Calculated properties

1. HoCu4Au (space group F-43m): r2SCAN states at Fermi level with spin-orbit coupling 0.54 per eV per atom
2. IrBi₄ (space group R-3m): r2SCAN+rVV10 states at Fermi level with spin-orbit coupling 0.28 per eV per atom
3. La₈Sb₅As (space group I-4): r2SCAN+rVV10 states at Fermi level with spin-orbit coupling 1.11 per eV per atom
4. BaMgIn2Sn (space group Imm2): r2SCAN states at Fermi level with spin-orbit coupling 0.25 per eV per atom